DFT results

[r2SCAN+rVV10] NaGa(NH2)4 (P21/c): elastic constant (C46) = -1.2 GPa
[r²SCAN] CsRbGa2S4 (C2): hole mass (harmonic mean over directions) = 1.986 m_e, highest zone-centre vibration of the computed cell = 390.4 cm⁻¹
[r²SCAN] Ag4ZnAl7 (P-3m1): bulk modulus = 98 GPa
[r2SCAN+rVV10] Cs₃TlNp₂Se₆ (C2/m, no. 12): field gradient Vzz (Tl) = 12.8 ×10²¹ V/m², field gradient's asymmetry (Tl) = 0.35
[r²SCAN] Y₄NiTe (Pnma, no. 62): nearest neighbours (Y–Ni) = 2.81 Å, nearest neighbours (Y–Te) = 3.17 Å
[r2SCAN+rVV10 with HSE06 band edges] cubic SiGe (110) on top of L-Mg₂NF (101): valence offset (film less substrate) = 1.40 eV, conduction offset (film less substrate) = -1.26 eV
[r2SCAN+U] Li₄AgCu₃F₁₂ (Im3̄, no. 204): net moment = 0.1 μB per atom
[r²SCAN] Co₄MnS₈ (C2/m, no. 12): mean spins with what they induce (Mn) = 3.3 μB
[r2SCAN+U] Sr3LaMn2W2O12 (P1): rms displacement at 298 K (O, a) = 0.091 Å, rms displacement at 298 K (O, b) = 0.094 Å, rms displacement at 298 K (O, c) = 0.093 Å
[B3LYP] CuAlF₄ (P4̄3m, no. 215), under 6 GPa: calculated smallest direct gap = 2.723 eV
[r²SCAN] Zr2CuAuGa2 (P3m1): unscreened plasma energy of free electrons = 2.31 eV, least unscreened plasma energy over polarisations = 1.85 eV, lowest plasmon = 14.10 eV, sunlight absorbed by an opaque piece = 48 %, daylight through a 10 nm film = 20 %, width of hyperbolic range = 0.00 eV
[r²SCAN] MnPt3Zn2 (P4/mmm): states at the Fermi level = 0.23 per eV per atom